crystal & symmetry & case & method & remark & electronic heat capacity coefficient γ [mJ/(mol K²)] \\
\hline
MoAuAl & I4mm, tetragonal & - & PBEsol+DMFT & - & 4.176 \\
L21 ScNi2Ga & - & - & PBEsol+DMFT & - & 6.672 \\
Rh2Cu3 & I4/mmm, tetragonal & at 16 GPa & PBEsol+DMFT & - & 25.390 \\
Y2Ru6Al3B & P-6m2, hexagonal & - & PBEsol+DMFT & - & 44.32 \\
CaRh2GaSi & I4mm, tetragonal & - & PBEsol+DMFT & - & 4.665 \\
Co4Ag3 & R-3m, rhombohedral & -0.75% uniaxial strain along [11-20] & PBEsol+DMFT & - & 112.00 \\
V8Cd & I4/mmm, tetragonal & - & PBEsol+DMFT & - & 38.421 \\
FeIr3 & Pm-3m, cubic & +2.25% biaxial strain in the (111) plane & PBEsol+DMFT & doubtful: differences from other cells or methods may come from unequal k-meshes, smearings or other settings & 18.852 \\
Zr3Nb2C4 & C2/m, monoclinic & - & PBEsol+DMFT & - & 6.642 \\
Co2Ni3Cu2 & I4mm & - & PBEsol+DMFT & - & 111.23 \\
Hf2RhZn & P4/mmm, tetragonal & - & PBEsol+DMFT & - & 4.964 \\
ZrTiAg & I4mm, tetragonal & - & PBEsol+DMFT & - & 4.344 \\
Co3Ag2Al & C2/m, monoclinic & (100) surface, 12.2 Å film & PBEsol+DMFT & - & 126.06 \\
TaNbSi3C5 & P3m1, trigonal & at 4.5 GPa & PBEsol+DMFT & - & 10.42 \\
HfNi2P2 & P-3m1, trigonal & - & PBEsol+DMFT & - & 11.795 \\
Ni3Pt5Si4 & I-42m, tetragonal & I-42m order with 42% unlike pairs & PBEsol+DMFT & - & 13.28 \\